Q: What does DFT-LDA give for monoclinic Na<sub>2</sub>CsSbSe<sub>3</sub>S (#8) (remark: doubtful: it includes the strain energy of another functional's geometry)?
A: The energy of mixing from CsNa2SbSe4 and CsNa2SbS4 in the I-42m structure is 0.563 meV/atom.